Calculated properties

| formula | space group | case | theory | surface ionisation energy [eV] |
|---|---|---|---|---|
| (110)-oriented Cd$_3$HgSe$_4$ surface | Pmc2$_1$, no. 26 | 11.3 Å thin film | HSE12s | 6.30 |
| (11-20)-oriented SnGe$_7$Te$_8$ surface | R3m, no. 160 | top layer a half-occupied layer of Ge$_4$Te$_4$, then SnGe$_3$Te$_4$, from the bulk band edges | r²SCAN+rVV10 | 4.41 |
| (100)-oriented CdUO$_4$ surface | Cmmm, no. 65 | - | DFT-r2SCAN | 7.07 |
| MgO2 | Pa-3 | (100) surface, ending in O over Mg, from the bulk band edges | DFT-r2SCAN | 6.15 |
| (101)-oriented Ba$_2$OTe surface | P4/nmm, no. 129 | top layer Te, then Ba, from the bulk band edges | DFT-HSE06 | 5.17 |
| (100)-oriented Ga$_2$AlN$_2$P surface | Imm2, no. 44 | 5.1 Å thin film | DFT-r2SCAN | 5.56 |
| (100)-oriented KVO$_2$(SO$_4$)·3H$_2$O surface | P2$_1$, no. 4 | top layer O, then H, 2 O and S, from the bulk band edges | DFT-HSE06 | 8.82 |
| (0001)-oriented CuCoO$_3$ surface | R-3, no. 148 | top layer Cu, then 3 O, from the bulk band edges | DFT-HSE06 | 6.79 |